DFT results

AlSb [F-43m] | SevenNet-0 (machine-learned potential) | unit cell volume: 241.9 Å³ | number of atoms in the cell: 8
strontium subnitride (Sr2N) [#166] | r2SCAN+rVV10 | unit cell volume (hexagonal axes, 9 atoms): 263.8 Å³